C8H8Cl2N4Zn (#68) was studied in r2SCAN+rVV10, where its E_hull equals 248 meV per atom, its cohesive energy E_c equals 4.69 eV atom⁻¹ and its D_calc equals 1.85 g/cm3. K3NbS4 (#217) was studied in DFT (PBEsol), where its lowest zone-center optical phonon frequency (negative if imaginary) equals 53.77 cm^-1, its one-third of the trace of the high-frequency dielectric tensor equals 4.114, its long-wavelength refractive index n_∞ averaged over polarisation directions equals 2.028 and its Δn (n_e − n_o) equals 0.000.